Simulation summary

r2SCAN run on Lu3Ir2Ge3 (space group Cmcm) finished: average interband ε_2 from 800 to 2500 nm = 27.3, average 700–1350 nm optical absorption per particle volume for a small spherical nanoparticle in water = 6.3 μm² per μm³, average 400–700 nm optical absorption per particle volume for a small spherical nanoparticle in water = 14.5 μm² per μm³